LiRhTe$_{2}$ [P$\bar{3}$m1, No. 164] by PBEsol+DMFT → Sommerfeld parameter γ 2.572 mJ/(mol K²)
Co$_{2}$FeMn$_{8}$Pt [Pm, No. 6] by PBEsol+DMFT → Sommerfeld parameter γ 111.94 mJ/(mol K²)
CoCuSn$_{4}$ [P4/mmm, No. 123], (101) surface, 3.6 Å thick by PBEsol+DMFT → Sommerfeld parameter γ 28.098 mJ/(mol K²)
InRuS$_{4}$ [P2$_{1}$/c, No. 14] by PBEsol+DMFT → Sommerfeld parameter γ 11.748 mJ/(mol K²)
Rh2Cu [I4/mmm], on the lattice of Au2Cu by PBEsol+DMFT → Sommerfeld parameter γ 18.474 mJ/(mol K²)
Cd$_{4}$Cu$_{2}$OS$_{5}$ [C2/m, No. 12] by PBEsol+DMFT → Sommerfeld parameter γ 2.00 mJ/(mol K²)
Mg$_{2}$Rh [C2/m, No. 12] by PBEsol+DMFT → Sommerfeld parameter γ 2.241 mJ/(mol K²)
AlCoIrSc [I$\bar{4}$m2, No. 119] by PBEsol+DMFT → Sommerfeld parameter γ 1.364 mJ/(mol K²)
V2ZnN [P63/mmc] by PBEsol+DMFT → Sommerfeld parameter γ 9.304 mJ/(mol K²)
HfPd$_{8}$ [I4/mmm, No. 139], uniaxial strain ε = +1% along [001] by PBEsol+DMFT → Sommerfeld parameter γ 14.130 mJ/(mol K²)
MoTa$_{6}$ [I4/mmm, No. 139] by PBEsol+DMFT → Sommerfeld parameter γ 21.350 mJ/(mol K²)
AlFe$_{6}$Si [P$\bar{6}$m2, No. 187] by PBEsol+DMFT → Sommerfeld parameter γ 160.16 mJ/(mol K²)
Co$_{5}$Pt$_{2}$ [C2/m, No. 12] by PBEsol+DMFT → Sommerfeld parameter γ 132.86 mJ/(mol K²)
Co$_{4}$MnV$_{5}$ [P4/mmm, No. 123] by PBEsol+DMFT → Sommerfeld parameter γ 113.7 mJ/(mol K²)
PdSc$_{5}$Si$_{4}$ [P4/mmm, No. 123] by PBEsol+DMFT → Sommerfeld parameter γ 27.61 mJ/(mol K²)
Al$_{3}$Co$_{2}$Fe [P4/mmm, No. 123], (110) surface, 6.0 Å thick by PBEsol+DMFT → Sommerfeld parameter γ 101.88 mJ/(mol K²)